First-principles data

Nb2TiC2 (space group No. 15)
functional: r²SCAN
share of the positive part of the expansion at 300 K that modes with a negative Grüneisen parameter cancel, by r2SCAN: 2 %
mean linear thermal expansion at 300 K in the full quasi-harmonic approximation by r2SCAN: 4.8 10⁻⁶/K